Calculated properties

- SiO2(001) [I-42d] covered by AlGaN2(010) [wurtzite (10-10)]: r²SCAN+rVV10 closest atomic contact across the interface 1.79 angstrom
- monoclinic GaZn11La [C2/m]: r²SCAN main component V_zz of the EFG tensor at La 2.57 ×10²¹ V/m², electric field gradient asymmetry η at the lanthanum nucleus 0.46, absolute value of the nuclear quadrupole coupling constant of lanthanum 12.8 MHz, highest zero-field quadrupole resonance frequency of the La nuclei 2.69 MHz, main component V_zz of the EFG tensor at Ga -3.28 ×10²¹ V/m², electric field gradient asymmetry η at the gallium nucleus 0.47
- BaCu(SeO4)2 [P-1]: r²SCAN+U main component V_zz of the EFG tensor at Ba 7.27 ×10²¹ V/m², electric field gradient asymmetry η at the barium nucleus 0.21, absolute value of the nuclear quadrupole coupling constant of barium 41.5 MHz, highest zero-field quadrupole resonance frequency of the Ba nuclei 20.9 MHz, main component V_zz of the EFG tensor at Cu -23.5 ×10²¹ V/m², electric field gradient asymmetry η at the copper nucleus 0.05
- Rh2TaIn [I4/mmm]: r²SCAN density of states at the Fermi energy including spin-orbit interaction 0.38 per eV per atom